DFT results

Compound; Symmetry; Functional; Remark; Energy relative to the P-3m1 order [meV/atom]
Zr3TaC2; Pm, no. 6; DFT-r2SCAN; doubtful: the cells may differ in a second way, such as a distortion that only some of them made, so their differences needn't come from the stated change; -0.070